First-principles data

[DFT-PBEsol] Nb4Ru5Ir (space group P-1), neutral Va_{Nb} defect (9-fold site), 30-atom supercell, referenced to the pure elements: defect formation energy = 3.33 eV
[DFT-r2SCAN] CoRhIr2 (space group I4/mmm): density of states at the Fermi level = 0.68 per eV per atom
[DFT (LDA)] HfNb3C4 (space group Pm-3m): lowest zone-center optical phonon frequency (negative if imaginary) = 187.9 1/cm
[DFT-r2SCAN] FeCo7 (space group P-6m2): mean atomic volume = 10.8 Å³ per atom
[DFT-HSE06] ordered Sc0.5Ga0.5N (space group Pmc21): calculated E_g^dir = 3.76 eV, density = 4.64 g/cm^3, energy relative to the most stable decomposition products = 197 meV atom⁻¹
[DFT-r2SCAN] Ti4C3P (space group R-3m): mean atoms-in-molecules (AIM) basin volume for Ti = 8.2 Å^3, mean atoms-in-molecules (AIM) basin volume for C = 13.0 Å^3, mean atoms-in-molecules (AIM) basin volume for P = 19.0 Å^3
[DFT-r2SCAN] Cs4Pu3O10 (space group Amm2): mean atomic volume = 18.5 Å³ per atom
[PET-OMat-S (machine-learned potential)] Ba2CoCuN2 (space group Pmmm): mean atomic volume = 19.4 Å³ per atom
[DFT-r2SCAN] half-Heusler ScNiSb (space group F-43m), (100) surface, no spin: E_surf = 1.55 J/m2
[r²SCAN+rVV10] Ba2Zn2P3 (space group C2/m), at 300 K: median group velocity of heat-carrying phonons along the direction of lowest thermal conductivity = 1.7 km s⁻¹, median phonon lifetime (heat-carrying modes, minimum-κ direction) = 7.1 ps
[r²SCAN+rVV10 shifted to the HSE06 gap] AgIn5Se8 (space group P-42m): calculated energy difference ΔE (absorption onset minus band gap) = 0.12 eV, energy at which direct absorption first reaches 10 per micrometre = 2.63 eV, direct contribution to the absorption coefficient at 589 nm = 4.8 per μm, η_max of an ideal 0.5 μm thick solar cell (direct transitions only) = 28.0 %
[DFT-r2SCAN] Cr2Ni6Pt (space group C2/m): density of states at the Fermi level = 1.13 per eV per atom
[r²SCAN+rVV10] TlCu(CO3)(OH) (space group P63/m): E_hull = 14 meV atom⁻¹, atomisation energy per atom = 4.63 eV atom⁻¹, density = 5.64 g/cm^3, DFT+SOC formation energy = -1.120 eV atom⁻¹
[DFT-HSE06] stannite-type CuZn2InS4, Va_{Cu} defect: (0/1-) thermodynamic transition level above the valence band edge = 0.13 eV, (0/1-) thermodynamic transition level below the conduction band edge = 1.91 eV
[r²SCAN with HSE06 band edges] monoclinic barium disilicate, O_{i} defect: no-phonon line energy for electron trapping by the defect in charge state -1 = 3.30 eV, reorganization energy for electron capture by the q = -1 defect = 2.61 eV
[DFT-r2SCAN] ScNi3B2 (space group Imma): L* = 74, CIELAB a* = 4, CIELAB b* = 5, CIELAB chroma C* = 7